{"formula": "Li3CoF5", "sg": "P-1", "xc": "harmonic phonons (r2SCAN+U, with PBEsol+U's Born charges)", "upper limit over lower limit of the lowest-frequency gap in the r2SCAN+U phonon spectrum (set to 1 without a gap)": 1, "zero-point energy (r2SCAN+U) [meV/atom]": 55.5, "r2SCAN+U vibrational entropy S_vib at 298 K [J/(mol K)]": 188.1, "r2SCAN+U harmonic constant-volume heat capacity at 298 K [J/(mol K)]": 186.3}